Calculated properties

Within r2SCAN, Ho2NiSi [Amm2] is found to have a cell volume of 165.8 Å³ and a number of formula units Z of 2.
Ga3Al2AsSb4 [Imm2] was studied in r2SCAN, where its cell volume equals 555.3 Å³ and its number of atoms in the cell equals 20.
AlNiZr [No. 62] was studied in r2SCAN, where its cell volume equals 191.0 Å³ and its number of atoms in the cell equals 12.
Within N12, GaZnHf2 [No. 38] is found to have a cell volume of 142.9 Å³ and a number of formula units Z of 2.